the Tm-Cu-Ag compound TmCu4Ag (F-43m) was studied in r²SCAN (remark: 4f levels left out), where its calculated band gap equals 0.00 eV. BeSnAsP (Cc) was studied in HSE, where its calculated band gap equals 1.39 eV. The (100) facet of Ba-Au compound BaAu (Pnma) (16.5 Å thick film) was studied in rMS-RPBEl, where its calculated band gap equals 0.00 eV. Within HSE, Sr3Al2ZrO9 (P-3m1) is found to have a calculated band gap of 0.00 eV.